Computed values

With DFT (r2SCAN), we obtain for LaYCu4O8 (I-4, tetragonal) (remark: another spin order may be lower) a total magnetic moment of 2.00 μB per formula unit.
With DFT (r2SCAN), we obtain for BaPbGa2S6 (P1, triclinic) a total magnetic moment of 0.00 μB per formula unit.
Calculations on La3SiN (Pnma, orthorhombic) with DFT (r2SCAN) yield a total magnetic moment of 0.70 μB per formula unit.
With DFT (r2SCAN), we obtain for LiAu(IO3)4 (C2, monoclinic) a magnetic moment per formula unit of 0.00 μB.
Calculations on Ca2YInS4 (Cmmm, orthorhombic) with HSEsol yield a net moment per formula unit of 0.00 μB.
With DFT (r2SCAN), we obtain for RbNbO3 (P4mm) a total spin moment of 0.00 μB/formula unit.
With DFT (LDA), we obtain for CoRh2Ir (I-4m2, tetragonal) a net moment of 1.83 μB/formula unit.
With DFT (r2SCAN), we obtain for NH4LiZnBr4 (Pna21, orthorhombic) a total magnetic moment of 0.00 μB per formula unit.
With DFT (r2SCAN), we obtain for Ni4B3 (Pnma, orthorhombic) a net magnetic moment of 0.00 μB/formula unit.
With r2SCAN+rVV10, we obtain for InV3O9 (C2/m, monoclinic) a magnetic moment of 0.00 μB/formula unit.
With DFT (r2SCAN), we obtain for CsPt3Bi (Cmcm, orthorhombic) a net magnetic moment of 0.00 μB/formula unit.
Calculations on Mn2RuAl3 (P4/mmm, tetragonal) with DFT (r2SCAN) (remark: another spin order may be lower) yield a net magnetic moment of 6.15 μB/formula unit.